tetragonal TiErGe (No. 129) / r²SCAN / energy above hull: 0.0 meV/atom / states at Fermi level: 0.39 per eV per atom / unenhanced Sommerfeld coefficient: 2.73 mJ/(mol K²) / density: 7.77 g/cm³ / net moment without 4f moments: 0.50 μB per formula unit
tetragonal Mn₂Ti₃ (No. 123) / r²SCAN / energy above hull: 25 meV/atom / cohesive energy: 4.18 eV/atom / states at Fermi level: 1.00 per eV per atom / unenhanced Sommerfeld coefficient: 11.80 mJ/(mol K²) / density: 5.84 g/cm³
Mg3Ni20B6 (Fm-3m) / r²SCAN / energy above hull: 0.0 meV/atom / cohesive energy: 4.96 eV/atom / states at Fermi level: 0.46 per eV per atom / unenhanced Sommerfeld coefficient: 31.6 mJ/(mol K²) / density: 7.60 g/cm³
hexagonal Zn₄Rh₂GeSi (No. 187) / r²SCAN / energy above hull: 40 meV/atom / cohesive energy: 3.54 eV/atom / states at Fermi level: 0.17 per eV per atom / unenhanced Sommerfeld coefficient: 3.28 mJ/(mol K²) / density: 7.97 g/cm³
monoclinic Zn₃PdSc₆ (No. 11) / r²SCAN / energy above hull: 67 meV/atom / cohesive energy: 3.65 eV/atom / states at Fermi level: 0.72 per eV per atom / unenhanced Sommerfeld coefficient: 17.0 mJ/(mol K²) / density: 4.88 g/cm³
hexagonal TlNa (No. 194) / r²SCAN / energy above hull: 47 meV/atom / cohesive energy: 1.70 eV/atom / states at Fermi level: 0.17 per eV per atom / unenhanced Sommerfeld coefficient: 0.82 mJ/(mol K²) / density: 6.37 g/cm³ / formation energy with spin-orbit coupling: -0.163 eV/atom; vs measured: TlNa (B32, Fd-3m): formation enthalpy = -37.6 kJ/mol
tetragonal SnRh₅Mg₂B₂ (No. 127) / r²SCAN / energy above hull: 0.0 meV/atom / cohesive energy: 5.26 eV/atom / states at Fermi level: 0.21 per eV per atom / unenhanced Sommerfeld coefficient: 4.9 mJ/(mol K²) / density: 8.68 g/cm³ / formation energy with spin-orbit coupling: -0.631 eV/atom
orthorhombic InLa₃Ge₂ (No. 71) / r²SCAN / energy above hull: 108 meV/atom / cohesive energy: 4.45 eV/atom / states at Fermi level: 0.71 per eV per atom / unenhanced Sommerfeld coefficient: 10.08 mJ/(mol K²) / density: 6.46 g/cm³